r2SCAN+U+rVV10 run on monoclinic Fe(OH)Cl (P2_1/c, No. 14) finished: hole mass (at 2° from c) = 18 m_e